First-principles data

| crystal | symmetry | method | result |
|---|---|---|---|
| barium magnesium carbonate | R-3 | r2SCAN | mean Bader charge (Ba) 1.69 e; mean Bader charge (Mg) 1.79 e; mean Bader charge (C) 2.38 e; mean Bader charge (O) -1.37 e |
| Li2USe3 (lithium uranium selenide) | C2/m | r2SCAN | mean Bader charge (Li) 0.91 e; mean Bader charge (U) 1.96 e; mean Bader charge (Se) -1.26 e |
| BaCaPd4In2 | P-6m2 | r2SCAN | mean Bader charge (Ba) 1.25 e; mean Bader charge (Ca) 1.41 e; mean Bader charge (Pd) -0.81 e; mean Bader charge (In) 0.30 e |
| Cs4Y3USe8 (cesium yttrium uranium selenide) | R-3m | r²SCAN+rVV10 | mean Bader charge (Cs) 0.77 e; mean Bader charge (Y) 1.97 e; mean Bader charge (U) 1.86 e; mean Bader charge (Se) -1.36 e |
| SrCu3Se3 (strontium copper selenide) | R-3 | r2SCAN | mean Bader charge (Sr) 1.47 e; mean Bader charge (Cu) 0.42 e; mean Bader charge (Se) -0.91 e |
| Ru-Sn compound RuSn2 | I4/mcm | r2SCAN | mean Bader charge (Ru) -0.70 e; mean Bader charge (Sn) 0.35 e |
| Ca4Mg3 | P6/mmm | r2SCAN | mean Bader charge (Ca) 0.72 e; mean Bader charge (Mg) -0.96 e |
| Mn2Co | C2/m | r2SCAN | mean Bader charge (Mn) 0.23 e; mean Bader charge (Co) -0.46 e |